DFT results

* Ni5AgIn9 in P31m: DFT-HSE06 volume of the conventional unit cell 274.8 Å³, number of formula units Z 1
* PdPb2 in I4/mcm: rev-vdW-DF2 volume of the conventional unit cell (12 atoms) 285.1 Å³